r2SCAN+D4, with independent particles gives rhombohedral Sb4SeS2 (R-3m) a film's extinction coefficient k at 248 nm of 2.62 and a film's refractive index n at 248 nm of 1.21.